Simulation summary

PBEsol predicts that In3GaTeS3 (Pm) has a unit cell volume (8 atoms) of 194.9 Å³.
MACE-MPA-0+D3(BJ) (machine-learned potential) predicts that CdGeI4 (Pm) has a unit cell volume (18 atoms) of 637.2 Å³.
PBE predicts that CuInSn2O6 (R3) has a unit cell volume (hexagonal axes, 30 atoms) of 388.8 Å³.
HSE06+D3 gives B2 RhAl (Pm-3m) a unit cell volume (2 atoms) of 25.14 Å³.